{"formula": "TiPr₃Sb₅", "sg": "No. 193", "xc": "r²SCAN+rVV10", "wavelength (dip in reflectance) [nm]": 520, "reflectance (dip in reflectance) [%]": 47}
{"formula": "Pt₉ZrSb₂", "sg": "No. 123", "xc": "DFT-r2SCAN", "wavelength (dip in reflectance) [nm]": 660, "reflectance (dip in reflectance) [%]": 55}